First-principles data

[r²SCAN] YMoGa in P4/nmm, No. 129: conventional cell volume (Z = 2) = 121.4 Å³
[HSE06] B3P2Sb in P3m1, No. 156: cell volume (Z = 2) = 163.3 Å³, volume per atom = 13.61 Å³
[PBEsol] Heusler VCo2Al: unit cell volume = 183.7 Å³, number of formula units Z = 4
[r²SCAN] WCoRu3 in Cm, No. 8: unit cell volume (10 atoms) = 134.2 Å³, volume per atom = 13.42 Å³